r2SCAN+rVV10 predicts that francium scandium sulfide (FrScS2) (R-3m) has an electron effective mass m* of 0.52 m₀.
DFT (r2SCAN) predicts that Co3IrSb4Te4 (R3) has an electron effective mass m* of 1.74 m₀.
r2SCAN+rVV10 gives vanadium sulfide (VS3) (P21/m) an electron effective mass m* of 1.10 m₀.
r2SCAN+rVV10 predicts that ZnSnSbP (I212121) has an electron effective mass m* of 0.07 m₀.
DFT (r2SCAN) gives RbAg2PO4 (I-42m) an electron effective mass m* of 0.41 m₀.
r2SCAN+rVV10 predicts that BaPdTe (P-6m2) has an electron effective mass m* of 0.56 m₀.
r2SCAN+D3(BJ) predicts that C5BCl2MnO5 (Fdd2) has an electron effective mass m* of 2.38 m₀.
r2SCAN+U+rVV10 predicts that Fe2InI6Cl2 (P1) has an electron effective mass m* of 4.60 m₀.
r2SCAN+U gives Bi2MgMnO6 (P21/c) an electron effective mass m* of 1.00 m₀.
r2SCAN+rVV10 predicts that C13H4O2S5 (P-1) has an electron effective mass m* of 4.70 m₀.
r2SCAN+rVV10 gives Ca3As2P (P-62m) an electron effective mass m* of 0.19 m₀.
r2SCAN+rVV10 gives barium lead sulfide (BaPb4S5) (Immm) an electron effective mass m* of 0.48 m₀.
r2SCAN+rVV10 gives potassium platinum selenide (KPt2Se3) (R-3m) an electron effective mass m* of 0.37 m₀.
TASK gives Ba2LuPO6 (Fm-3m) an electron effective mass m* of 0.88 m₀.
r2SCAN+rVV10 gives Al2Te3 (R3) an electron effective mass m* of 0.33 m₀.
r2SCAN+U predicts that CoFeCrO4 (P41) has an electron effective mass m* of 14.00 m₀.
DFT (r2SCAN) gives KAg3Cd(CN)6 (P312) an electron effective mass m* of 0.62 m₀.
r2SCAN+D3(BJ)-ATM predicts that C17H15PO4 (P1) (remark: doubtful: the cell isn't fully relaxed) has an electron effective mass m* of 3.34 m₀.
r2SCAN+rVV10 gives K2BaSbH (P4/mmm) an electron effective mass m* of 0.43 m₀.
r2SCAN+rVV10 gives LiGaHfCl6 (P-31c) an electron effective mass m* of 1.20 m₀.
WC gives gallium aluminum arsenide (GaAl2As3) (C222) an electron effective mass m* of 0.10 m₀.
DFT (r2SCAN) predicts that mercury cadmium oxide (HgCd2O3) (R-3m) has an electron effective mass m* of 0.20 m₀.
DFT (r2SCAN) predicts that K3LaSi2O7 (P63/mmc) has an electron effective mass m* of 0.61 m₀.
DFT (r2SCAN) predicts that Ba2Cu3O4F2 (I4/mmm) has an electron effective mass m* of 1.10 m₀.
r2SCAN+rVV10 gives C24H20AlCl4P (I-4) an electron effective mass m* of 7.60 m₀.
r2SCAN+rVV10 predicts that Rb2Au2SeS3 (Amm2) has an electron effective mass m* of 0.65 m₀.
hybrid DFT (HSE06) predicts that NbOsAs (F-43m) has an electron effective mass m* of 0.29 m₀.
r2SCAN+U gives thallium manganese molybdenum fluoride (TlMnMoF6) (P-31c) an electron effective mass m* of 0.99 m₀.
r2SCAN+U gives cesium aluminum vanadium fluoride (CsAlVF6) (Imma) an electron effective mass m* of 0.50 m₀.
DFT (r2SCAN) gives strontium tin sulfide (SrSn2S3) (I4/mmm) an electron effective mass m* of 0.12 m₀.
DFT (r2SCAN) gives K3Mo2O7Br (P63/mmc) an electron effective mass m* of 6.10 m₀.
DFT (r2SCAN) gives Ag2ZnSiO4 (I-4) an electron effective mass m* of 0.34 m₀.